First-principles data

* C5N4 (space group R3c): r²SCAN+rVV10 cell volume (hexagonal axes, 54 atoms) 744.7 Å³
* BaSnF6 (barium hexafluorostannate) (space group Cmme): HSE06 hybrid DFT cell volume 476.0 Å³, number of atoms in the cell 32
* tetradymite-type Sb2Te2Se: B3LYP (remark: it relaxed far from the starting structure) cell volume (hexagonal axes, Z = 3) 759.8 Å³
* Ta4CSb2P (space group P-3m1): PET-OMat-S (machine-learned potential) cell volume (Z = 1) 140.0 Å³
* VB3 (space group C2/m): HSE03+SOC cell volume (Z = 4) 121.5 Å³, volume per atom 7.596 Å³
* Al3C (space group P1): r2SCAN meta-GGA cell volume (80 atoms) 1078 Å³
* Sc3Ni4Ge2Si2 (space group Immm): r2SCAN meta-GGA cell volume 317.7 Å³, number of formula units Z 2
* PbGe4O9 (space group C2): r2SCAN meta-GGA cell volume (28 atoms) 356.9 Å³, volume per atom 12.75 Å³
* Li2BaCdSb2 (space group C2/m): r2SCAN meta-GGA cell volume 314.5 Å³, number of atoms in the cell 12
* Sn2YAg (space group P4/mmm): PET-MAD-S 1.6 (machine-learned potential) cell volume 93.50 Å³, number of formula units Z 1
* Fe3PdNi12 (space group P4/mmm): HSE06 hybrid DFT cell volume (16 atoms) 183.6 Å³
* Sc2HfO5 (space group Cmc21): MACE-MPA-0 (machine-learned potential) cell volume (32 atoms) 439.0 Å³, volume per atom 13.72 Å³
* LiN3 (lithium azide) (space group C2/m): HSE06+D3 cell volume 84.16 Å³, number of atoms in the cell 8
* Zn4HgS2Se3 (space group R3m): HISS cell volume (hexagonal axes) 676.9 Å³, number of formula units Z 3, volume per atom 22.56 Å³
* SeOF9As (space group Pnma): r²SCAN+rVV10 cell volume 637.0 Å³, number of formula units Z 4
* 1T-niobium disulfide: vdW-DF3-opt1 cell volume (Z = 1) 56.18 Å³
* VMnTl2Cl6 (space group Fm-3m): r²SCAN+rVV10 cell volume (Z = 4) 966.0 Å³, volume per atom 24.15 Å³
* WPd2Ag (space group P4/mmm): GGA-PBEsol cell volume (4 atoms) 60.77 Å³, volume per atom 15.19 Å³
* ZnMgCsBO3Br2 (space group R3): SevenNet-l3i5 (machine-learned potential) cell volume (hexagonal axes, Z = 3) 719.3 Å³
* Cu10MgCa (space group Pmmm): r2SCAN meta-GGA cell volume (12 atoms) 169.7 Å³
* Mn6Sr5NaO18 (space group Cmc21): r2SCAN meta-GGA cell volume 1376 Å³, number of atoms in the cell 120
* TaSe3 (tantalum triselenide) (space group P21/m): r²SCAN+rVV10 cell volume (Z = 4) 349.4 Å³, volume per atom 21.84 Å³
* Pb6Ge4Se4TeS5 (space group Pm): r2SCAN meta-GGA cell volume 530.0 Å³, number of formula units Z 1
* Al6Ga2Co (space group Immm): r²SCAN+rVV10 cell volume (18 atoms) 303.3 Å³